{"formula": "Rb3Y3PaSe8", "sg": "R-3m", "xc": "r2SCAN+rVV10", "second-order elastic constant C11 [GPa]": 74.5, "second-order elastic constant C12 [GPa]": 20.0, "second-order elastic constant C13 [GPa]": 18.2, "second-order elastic constant C33 [GPa]": 53.3, "second-order elastic constant C44 [GPa]": 18.9, "second-order elastic constant C14 [GPa]": -7.0}
{"formula": "Ta2Co2Al", "sg": "P4/mbm", "xc": "r²SCAN", "d ln M/d ln V": 3.43, "bulk modulus [GPa]": 199}
{"formula": "LaAsO", "sg": "C2/m", "xc": "r²SCAN", "volume [Å3/atom]": 21.1}
{"formula": "TaFeRhGa", "sg": "F-43m", "xc": "r²SCAN", "Ta 5d PDOS at EF (states/eV/Ta atom)": 0.28, "Fe 3d PDOS at EF (states/eV/Fe atom)": 0.43, "Rh 4d PDOS at EF (states/eV/Rh atom)": 0.27, "Ga 4s PDOS at EF (states/eV/Ga atom)": 0.012, "Ga 4p PDOS at EF (states/eV/Ga atom)": 0.14}
{"formula": "CaZn6Ga6", "sg": "Immm", "xc": "r²SCAN", "remark": "metallic, and in good metals electrons carry most of the heat", "B/G ratio": 4.35, "longitudinal sound velocity vL [km s⁻¹]": 3.74, "transverse sound velocity [km s⁻¹]": 1.57, "Debye velocity [km s⁻¹]": 1.77, "Debye temperature θD [K]": 207, "minimal lattice thermal conductivity (k_min) [W/(m K)]": 0.58}
{"formula": "Ba3CaSe4", "sg": "P4/mmm", "case": "-4.5% uniaxial strain along [110]", "xc": "GGA-PBEsol", "lowest zone-centre optic mode frequency (negative when imaginary) [1/cm]": 36.02, "mean high-frequency relative permittivity": 5.724, "orientationally averaged refractive index in the long-wavelength limit": 2.392}
{"formula": "a-B16.4Zn12Si11.6O59.9", "xc": "r2SCAN with HSE06's shift", "remark": "a learned potential made the glass", "calculated Tauc bandgap Eg [eV]": 4.912, "refractive index at 633 nm": 1.593}
{"formula": "NaLuS2", "sg": "R-3m", "case": "electrons", "xc": "HSE06 + spin-orbit coupling", "Seebeck coefficient at 900 K and a carrier concentration of 1e+18 cm⁻³ [μV/K]": -674, "Seebeck coefficient at 900 K and a carrier concentration of 1e+19 cm⁻³ [μV/K]": -476, "Seebeck coefficient at 900 K and a carrier concentration of 1e+20 cm⁻³ [μV/K]": -281, "Seebeck coefficient at 900 K and a carrier concentration of 1e+21 cm⁻³ [μV/K]": -114}